Task: estimate the PBEsol+DMFT result for the NiPt2PdGe2 (11-20) surface in P3m1, trigonal (8.0 Å thick).
Answer: electronic specific-heat coefficient γ 7.422 mJ/(mol K²)

Q: What does PBEsol+DMFT give for PdPt2Ni4 in C2/m?
A: The electronic specific-heat coefficient γ is 69.412 mJ/(mol K²).

Q: What does PBEsol+DMFT give for V2WSi6 in C222, orthorhombic?
A: The electronic specific-heat coefficient γ is 12.438 mJ/(mol K²).

Task: estimate the PBEsol+DMFT result for a (001) film of Al2Ni2Co (slab thickness of about 7 Å, indexed in the ordered cell, Ni atoms nearest the surface replaced with Pt).
Answer: electronic specific-heat coefficient γ 5.760 mJ/(mol K²)

Q: What does PBEsol+DMFT give for W3MoTa2 in Cmmm, orthorhombic?
A: The electronic specific-heat coefficient γ is 7.020 mJ/(mol K²).

Q: What does PBEsol+DMFT give for AlCuCo in I4mm, tetragonal (P = 8 GPa)?
A: The electronic specific-heat coefficient γ is 3.750 mJ/(mol K²).

Task: estimate the PBEsol+DMFT result for the CuCo3Ru (11-20) surface in R3m, rhombohedral (6.3 Å thick).
Answer: electronic specific-heat coefficient γ 87.90 mJ/(mol K²)

Task: estimate the PBEsol+DMFT result for SnZnRh in F-43m, cubic.
Answer: electronic specific-heat coefficient γ 3.597 mJ/(mol K²)

Q: What does PBEsol+DMFT give for a sheet of Co2NbTe3 in P2_1/m, monoclinic (2-layer slab)?
A: The electronic specific-heat coefficient γ is 34.248 mJ/(mol K²).

Task: estimate the PBEsol+DMFT result for the Co2Zr3Mg (1 0 1) surface in P4/mmm, tetragonal (8.8 Å thick).
Answer: electronic specific-heat coefficient γ 22.362 mJ/(mol K²)

Task: estimate the PBEsol+DMFT result for MoNi3Si5 in P3m1.
Answer: electronic specific-heat coefficient γ 9.756 mJ/(mol K²)

Q: What does PBEsol+DMFT give for Ta2Nb in Fd-3m, cubic (constrained to the ZrTa2 lattice)?
A: The electronic specific-heat coefficient γ is 12.297 mJ/(mol K²).

Task: estimate the PBEsol+DMFT result for V6GaIr in F4132 (2 + 2 superlattice).
Answer: electronic specific-heat coefficient γ 24.888 mJ/(mol K²)

Task: estimate the PBEsol+DMFT result for Fe2La3O3P2 in I4/mmm, tetragonal.
Answer: electronic specific-heat coefficient γ 14.32 mJ/(mol K²)

Task: estimate the PBEsol+DMFT result for Zn2AuTi in F-43m, cubic.
Answer: electronic specific-heat coefficient γ 5.780 mJ/(mol K²)

Task: estimate the PBEsol+DMFT result for Ni8IrCoNb2 in P-4m2, tetragonal.
Answer: electronic specific-heat coefficient γ 133.8 mJ/(mol K²)

Q: What does PBEsol+DMFT give for the CoZrGe (0 1 0) surface in Pnma, orthorhombic (7.8 Å thick)?
A: The electronic specific-heat coefficient γ is 7.680 mJ/(mol K²).

Task: estimate the PBEsol+DMFT result for Ti2ZrMoS8 in P2/m (-1.5% uniaxial strain along [100]).
Answer: electronic specific-heat coefficient γ 17.84 mJ/(mol K²)

Q: What does PBEsol+DMFT give for RuGeSi in P4/nmm, tetragonal?
A: The electronic specific-heat coefficient γ is 2.325 mJ/(mol K²).

Q: What does PBEsol+DMFT give for HfFe4Co in F-43m?
A: The electronic specific-heat coefficient γ is 189.12 mJ/(mol K²).

Task: estimate the PBEsol+DMFT result for BaAuRhP2 in I-4m2.
Answer: electronic specific-heat coefficient γ 9.165 mJ/(mol K²)

Task: estimate the PBEsol+DMFT result for Ir3Mn in P4/mmm, tetragonal (remark: not the ground state).
Answer: electronic specific-heat coefficient γ 24.756 mJ/(mol K²)

Q: What does PBEsol+DMFT give for GaTaNb in P6_3/mmc, hexagonal?
A: The electronic specific-heat coefficient γ is 6.516 mJ/(mol K²).

As measured, unstrained TiB (Pnma) has a Sommerfeld coefficient of 2.96 mJ/(mol K²).
Task: estimate the PBEsol+DMFT result for TiB in Pnma (-2.4% biaxial strain in the (010) plane).
Answer: electronic specific-heat coefficient γ 2.578 mJ/(mol K²)